Q: What does HSE06@PBE give for SiGeO$_{4}$ (Cmmm)?
A: The calculated minimum direct band gap is 4.627 eV.

Q: What does LDA give for ScAgSe$_{2}$ (P-3m1) ((0001) biaxial strain, ε$_{∥}$ = +1.5%, ε$_{⊥}$ = 0)?
A: The hole effective mass m$_{h}$* harmonically averaged over directions is 0.239 mₑ.

Q: What does Boltzmann equation in PET-MAD, on a structure that the potential relaxed and DFT didn't give for AcICl2 (P21/m) (temperature: 300)?
A: The Tr(κ$_{L}$)/3 at 300 K (BTE, ML interatomic potential) is 1.28 W/(m·K), the BTE-calculated κ$_{latt}$ in the direction of easiest heat flow at 300 K (ML interatomic potential) is 1.93 W/(m·K), the smallest principal value of the MLIP-based BTE lattice thermal conductivity tensor at 300 K is 0.83 W/(m·K), the max-to-min anisotropy ratio of the phonon thermal conductivity at 300 K from BTE calculations with a machine-learned force field is 2.33, the isotropic average of κ$_{l}$ at 300 K in the absence of isotopic disorder (MLFF-based Boltzmann transport calculation) is 1.29 W/(m·K) and the average phonon linewidth-to-frequency ratio at 300 K from the Boltzmann transport equation with a machine-learned interatomic potential is 2.5 %.

Q: What does PBE give for NaO (Cmce)?
A: The ρ is 2.40 g cm⁻³, the decomposition energy ΔE$_{d}$ (compound minus competing phases) is 8 meV atom⁻¹ and the E$_{coh}$ is 3.15 eV atom⁻¹.
Measurements on NaO (hexagonal, P-62m) find a density of 2.6 g/cm³.

Task: estimate the PBEsol result for ThPt$_{5}$Sn (R-3).
Answer: ρ 17.26 g cm⁻³ and DOS at E$_{F}$ 0.44 per eV per atom

Q: What does VASP (PBE, initial state) give for the dimerized surface of H$_{2}$N–Si–Si–F units strained by +1.5%?
A: The shift of the nitrogen 1s core level is -0.29 eV.

Q: What does r2SCAN+rVV10 give for Zr$_{2}$PCl$_{2}$ (R-3m)?
A: The current spin polarisation (positive for majority spin) is 0.0 %, the Fermi velocity (RMS average) is 7.54 10⁵ m/s, the smallest principal value of the plasma frequency tensor is 0.45 eV, the ρ × λ is 20.5 10⁻¹⁶ Ω m², the (ρλ)_min (best transport axis) is 13.7 10⁻¹⁶ Ω m² and the highest Drude plasma frequency along any direction is 5.31 eV.

Task: estimate the LDA result for SnSi$_{4}$C$_{5}$ (R3m) (+1.5% equibiaxial strain in (0001)).
Answer: hole effective mass m$_{h}$* harmonically averaged over directions 0.626 mₑ, strain energy 8.180 meV atom⁻¹ and mean biaxial stress (tension positive) 7.663 GPa

Q: What does mBJ give for ZnSiN$_{2}$ (R-3m) ((0001) biaxial strain, ε$_{∥}$ = +1.6%, ε$_{⊥}$ = 0)?
A: The hole effective mass m$_{h}$* harmonically averaged over directions is 0.753 mₑ.

Q: What does PBEsol give for ScGaAl$_{2}$N$_{4}$ (P4mm) (+1% [001] uniaxial strain)?
A: The transverse sound velocity v$_{t}$ of the polycrystalline aggregate is 5.839 km/s and the θ$_{D}$ from elastic constants is 907.9 K.

Q: What does r2SCAN give for Tl$_{2}$AcAgTe$_{3}$ (R3m)?
A: The electronic dielectric constant is 9.16.

Task: estimate the r2SCAN+rVV10 result for Mn$_{2}$CuBe (P4/nmm).
Answer: calculated E$_{g}$ 0.00 eV

Q: What does r2SCAN give for Co2Ni7H (P-31m)?
A: The formation energy from the elements is 0.02 eV atom⁻¹.

Task: estimate the r2SCAN result for CaGd$_{2}$Se$_{4}$ (Fd-3m).
Answer: calculated smallest direct gap 2.56 eV

Q: What does WC give for LaB$_{6}$ (Pm-3m) (-2.4% equibiaxial strain in (001))?
A: The calculated E$_{g}$ is 0.00 eV.

Task: estimate the MACE-MPA-0 (machine-learned potential) result for the (100) surface of SnSiO$_{4}$ (C2) (d$_{slab}$ = 5.0 Å).
Answer: E$_{surf}$ 1.11 J m-2